Simulation summary

At the PBEsol, Reuss's bound at 300 K level, trigonal LiSmCu2P2 in #164 shows a bulk modulus in the Reuss approximation at room temperature calculated with the PBEsol functional of 97 GPa. At the LDA level, alpha-Al shows a density of states N(E) averaged over approximately EF ± 0.4 eV of 0.413 states/eV per atom. At the r2SCAN level, trigonal TlAs in #164 shows a mass density of 8.52 g/cc, an atomization energy per atom of 2.42 eV/atom and a N(EF) of 0.553 per eV per atom. According to r2SCAN, triclinic LuMoO4Cl in #2 has a mass density of 5.25 g/cc, an energy relative to competing phases of -19 meV atom⁻¹ and an atomization energy per atom of 5.93 eV/atom. According to HSEsol, CaTe in F-43m has a calculated direct gap Eg^dir of 3.85 eV and a mass density of 3.21 g/cc. Experimentally, CaTe (B1, Fm-3m) has a density of 4.33 g/cm³. According to r2SCAN, tetragonal K5Na2O2F3 in #139 has a magnetic moment per atom of 0.0 μB per atom. At the PBEsol level, TiAl in P-6m2 shows an atomic volume of 16 Å³ per atom. According to PET-OMAD-S (machine-learned potential), monoclinic Hf2ZrGeSi2N8 in #5 (-1% uniaxial strain along [010]) has a strain-induced change in total energy of 0.701 meV atom⁻¹ and a tension-positive uniaxial stress of -1.797 GPa. At the PBE level, the (010) surface of Ta2AsP in Imm2 (8.5 Å film) shows a work function Φ of 4.7 eV. At the r²SCAN+rVV10 level, tetragonal CsTlAg2Se2 in #99 shows a mass density of 7.01 g/cc, an energy relative to competing phases of 15 meV atom⁻¹ and an atomization energy per atom of 3.05 eV/atom. At the r2SCAN level, hexagonal V2PN in #194 shows a largest site-resolved magnetic moment of 0.58 μB, a μ0M of 0.00 T, an absolute spin polarisation at the Fermi level of 0.0 % and a min(E_non-FM) − EFM of -6.5 meV per magnetic atom. At the r²SCAN+rVV10 level, cubic La3Au3Sb4 in #220 shows a mass density of 9.47 g/cc, an energy relative to competing phases of -71 meV atom⁻¹ and an atomization energy per atom of 4.62 eV/atom.